Al2TeO6 (Pbcn, #60) by DFT-HSE06 -> calculated direct band gap 4.46 eV
Ca3Ta4O12F2 (R-3m, #166) by DFT-HSE06 -> calculated direct band gap 5.37 eV, calculated band gap including spin-orbit coupling 5.01 eV, calculated min. direct gap (incl. SOC) 5.24 eV
AlSeCl (C2/m, #12) by DFT-HSE06 -> calculated direct band gap 4.29 eV, calculated band gap including spin-orbit coupling 4.20 eV
BaSrZnTe3 (Pnma) by r²SCAN+rVV10 -> calculated direct band gap 1.78 eV, calculated band gap including spin-orbit coupling 1.54 eV
KYbSiS4 (P21, #4) by DFT-HSE06 -> calculated direct band gap 2.03 eV
Rb2SrBe2H8 (R-3m, #166) by DFT-HSE06 -> calculated direct band gap 5.66 eV, calculated band gap including spin-orbit coupling 5.40 eV
Rb2KVS4 (Pmmn, #59) by DFT-HSE06 -> calculated direct band gap 2.31 eV, calculated band gap including spin-orbit coupling 2.31 eV
NiMn5(PO4)6 (R3, #146) by DFT-HSE06 -> calculated direct band gap 1.51 eV
Cs2Se (Fdd2, #43) by DFT-HSE06 -> calculated direct band gap 3.06 eV, calculated band gap including spin-orbit coupling 2.73 eV
Pu2F5 (C2/c, #15) by DFT-HSE06 -> calculated direct band gap 1.52 eV
SrSiF6 (R-3m, #166) by DFT-HSE06 -> calculated direct band gap 10.07 eV
Er2H2IBr3 (P3m1, #156) by r²SCAN+rVV10 (remark: 4f levels left out) -> calculated direct band gap 3.62 eV, calculated band gap including spin-orbit coupling 3.27 eV, calculated min. direct gap (incl. SOC) 3.28 eV
Lu2W3O12 (C2/c) by r²SCANh -> calculated direct band gap 5.11 eV, ρ 8.26 g/cm³, energy above the convex hull of competing phases -6 meV atom⁻¹
Tl3AsS4 (Pnma, #62), after r2SCAN+rVV10 structural relaxation by DD-RSH-CAM with spin-orbit coupling -> calculated direct band gap 2.38 eV [experiment: band gap 1.8 eV]
ZnAlON (Pmc21, #26) by DFT-HSE06 -> calculated direct band gap 2.51 eV, calculated band gap including spin-orbit coupling 2.51 eV
BaSrHgSn (P4/nmm) by DFT-HSE06 -> calculated direct band gap 0.64 eV